BaAu3Ge (space group I4mm), (100) surface, 7.1 Å film | AM05 | E_vac − EF 3.21 eV